Computed values

Task: estimate the DD-r2SCANH with spin-orbit coupling result for CuAgBaGeS4 (space group I-4, No. 82).
Answer: DD-r2SCANH minimum direct gap minus fundamental gap 0.28 eV

Task: estimate the DD-r2SCANH with spin-orbit coupling result for AgC2N3 (space group P3_121, No. 152).
Answer: DD-r2SCANH minimum direct gap minus fundamental gap 0.13 eV